Q: What does r²SCAN give for monoclinic TlRh(SO4)2 (C2/m)?
A: The energy above hull is 0.0 meV/atom, the cohesive energy is 4.30 eV/atom, the density is 4.90 g/cm³ and the formation energy with spin-orbit coupling is -1.272 eV/atom.

Q: What does r2SCAN+rVV10 give for triclinic C24H22CoN8O4S2 (P-1)?
A: The energy above hull is 212 meV/atom, the cohesive energy is 5.03 eV/atom and the density is 1.63 g/cm³.

Q: What does r²SCAN give for cubic CaCu3O4 (Pm-3n)?
A: The energy above hull is 0.0 meV/atom, the cohesive energy is 4.54 eV/atom and the density is 5.74 g/cm³.

Q: What does r2SCAN+rVV10 give for hexagonal GaTe?
A: The energy above hull is 0.0 meV/atom, the cohesive energy is 3.18 eV/atom, the density is 5.38 g/cm³ and the formation energy with spin-orbit coupling is -0.405 eV/atom.
Experiment gives GaTe (C2/m) a formation enthalpy of -78 kJ/mol (298 K, calorimetry). Experiment gives GaTe (monoclinic, C2/m) a density of 5.44 g/cm³.

Q: What does r2SCAN+rVV10 give for HgHfS2 (R3m)?
A: The energy above hull is 47 meV/atom, the cohesive energy is 4.70 eV/atom, the density is 7.45 g/cm³ and the formation energy with spin-orbit coupling is -1.286 eV/atom.

Task: estimate the r²SCAN result for monoclinic Al9Si2O16(BO3) (Cm).
Answer: energy above hull 12 meV/atom, cohesive energy 6.48 eV/atom and density 3.12 g/cm³

Q: What does r²SCAN give for monoclinic Hf2ON2 (Cc)?
A: The energy above hull is 73 meV/atom, the cohesive energy is 7.43 eV/atom, the density is 10.61 g/cm³ and the formation energy with spin-orbit coupling is -2.394 eV/atom.

Q: What does r2SCAN+rVV10 give for C16H20O3 (P-1)?
A: The energy above hull is 151 meV/atom, the cohesive energy is 4.79 eV/atom and the density is 1.31 g/cm³.

Q: What does r2SCAN+rVV10 give for Tl3Y2PuS6 (C2/m)?
A: The energy above hull is 0.0 meV/atom, the cohesive energy is 4.82 eV/atom, the density is 6.50 g/cm³ and the formation energy with spin-orbit coupling is -1.618 eV/atom.

Q: What does r²SCAN give for AgSb(PO4)2 (P-3)?
A: The energy above hull is 28 meV/atom, the cohesive energy is 4.72 eV/atom, the density is 4.60 g/cm³ and the formation energy with spin-orbit coupling is -1.810 eV/atom.

Task: estimate the r²SCAN result for triclinic TlTiHF6 (P1).
Answer: energy above hull 11 meV/atom, cohesive energy 4.48 eV/atom, density 4.59 g/cm³ and formation energy with spin-orbit coupling -2.855 eV/atom

Task: estimate the r2SCAN+U result for monoclinic WP4O12 (C2/c).
Answer: energy above hull 34 meV/atom and density 3.79 g/cm³

Q: What does r2SCAN+rVV10 give for CaCuScTe3 (Cmcm)?
A: The energy above hull is 21 meV/atom, the cohesive energy is 4.25 eV/atom, the density is 5.61 g/cm³ and the formation energy with spin-orbit coupling is -1.229 eV/atom.

Q: What does r2SCAN+U give for monoclinic Bi2CuTiO6 (P2_1/c)?
A: The energy above hull is 78 meV/atom, the density is 8.45 g/cm³ and the formation energy with spin-orbit coupling is -1.689 eV/atom.

Q: What does r2SCAN+rVV10 give for trigonal ordered BaCd0.5Zn0.5OTe (P3m1)?
A: The energy above hull is 21 meV/atom, the cohesive energy is 4.07 eV/atom, the density is 5.76 g/cm³ and the formation energy with spin-orbit coupling is -1.798 eV/atom.

Q: What does r2SCAN+U give for triclinic Cu3RhF8 (P1)?
A: The energy above hull is 131 meV/atom and the density is 4.64 g/cm³.

Task: estimate the r²SCAN result for orthorhombic LiSr2US5 (Cmc2_1).
Answer: energy above hull 30 meV/atom, cohesive energy 4.78 eV/atom, density 4.38 g/cm³ and formation energy with spin-orbit coupling -1.968 eV/atom

Task: estimate the r2SCAN+U result for monoclinic Fe10O9F11 (Pm).
Answer: energy above hull 25 meV/atom and density 4.53 g/cm³

Q: What does r2SCAN+rVV10 give for TlCdZnCl5 (C2/c)?
A: The energy above hull is 26 meV/atom, the cohesive energy is 2.86 eV/atom, the density is 4.34 g/cm³ and the formation energy with spin-orbit coupling is -1.346 eV/atom.

Task: estimate the r2SCAN+rVV10 result for orthorhombic CrO3 (Pnma).
Answer: energy above hull 64 meV/atom, cohesive energy 4.71 eV/atom and density 3.06 g/cm³
Experiment gives CrO3 (orthorhombic, Ama2) a density of 2.81 g/cm³. Experiment gives CrO3 (rhombic, Ama2) a cohesive energy of 4.4911 eV per atom (0 K).

Task: estimate the r2SCAN+U+rVV10 result for monoclinic Rb3CuCd2Cl9 (C2/m).
Answer: energy above hull 28 meV/atom and density 3.65 g/cm³

Task: estimate the r²SCAN result for cubic Fr2TlYbF6 (Fm-3m).
Answer: energy above hull 0.0 meV/atom, density 6.96 g/cm³ and formation energy with spin-orbit coupling -3.197 eV/atom

Task: estimate the r2SCAN+rVV10 result for monoclinic Nd(NO3)(SO4)·3H2O (P2_1/m) (remark: 4f levels left out).
Answer: energy above hull 0.0 meV/atom and density 3.14 g/cm³

Q: What does r2SCAN+U give for monoclinic Na3Ni2RuO6 (C2/m)?
A: The energy above hull is 0.0 meV/atom and the density is 5.06 g/cm³.

Task: estimate the r2SCAN+rVV10 result for monoclinic CrPSe3 (P2_1/m).
Answer: energy above hull 26 meV/atom, cohesive energy 3.53 eV/atom and density 4.75 g/cm³

Task: estimate the r²SCAN result for monoclinic BaAg2SnF8 (P2/m).
Answer: energy above hull 73 meV/atom, cohesive energy 4.07 eV/atom, density 5.38 g/cm³ and formation energy with spin-orbit coupling -2.556 eV/atom

Q: What does r²SCAN give for orthorhombic Hg5O4Br2 (Ibam)?
A: The energy above hull is 0.0 meV/atom, the cohesive energy is 1.94 eV/atom, the density is 9.26 g/cm³ and the formation energy with spin-orbit coupling is -0.451 eV/atom.

Q: What does r²SCAN give for monoclinic TlRuF5 (C2/c)?
A: The energy above hull is 12 meV/atom, the cohesive energy is 3.85 eV/atom, the density is 5.83 g/cm³ and the formation energy with spin-orbit coupling is -1.995 eV/atom.

Q: What does r2SCAN+rVV10 give for hexagonal ordered Cs2Rb0.5Na0.5Sb (P-6m2)?
A: The energy above hull is 29 meV/atom, the cohesive energy is 1.88 eV/atom, the density is 3.81 g/cm³ and the formation energy with spin-orbit coupling is -0.546 eV/atom.

Task: estimate the r2SCAN+rVV10 result for OsOF5 (Pna21).
Answer: energy above hull 0.0 meV/atom, cohesive energy 4.05 eV/atom, density 5.49 g/cm³ and formation energy with spin-orbit coupling -1.779 eV/atom

Q: What does r2SCAN+rVV10 give for monoclinic ordered CuInTe1.5S0.5 (C2)?
A: The energy above hull is 20 meV/atom, the cohesive energy is 3.41 eV/atom, the density is 5.86 g/cm³ and the formation energy with spin-orbit coupling is -0.383 eV/atom.

Q: What does r2SCAN+rVV10 give for orthorhombic C6H4CuN4O2 (P2_12_12_1)?
A: The energy above hull is 315 meV/atom, the cohesive energy is 5.07 eV/atom and the density is 2.09 g/cm³.